First-principles data

r2SCAN+rVV10 predicts that trigonal Si₃N₄(10-10) with a hexagonal WS₂(0001) overlayer has an ideal work of separation (W_sep) of 0.632 J/m2, a minimum atom–atom distance between film and substrate of 2.35 Å and an interface dipole potential step ΔV of -1.00 eV.
r2SCAN+rVV10 predicts that Ba₂AgZn₃Bi₄ [P-4m2, tetragonal] has a worst-axis resistivity scaling figure of merit ρ_0 × λ of 346 ×10⁻¹⁶ Ω m².